Calculated properties

Q: What does the study of a defect (r2SCAN, against HSE06's band edges) give for O vacancy in LaLuO3 [Pnma]?
A: The mid-gap formation energy of an O vacancy at the oxygen-poor limit is -0.15 eV.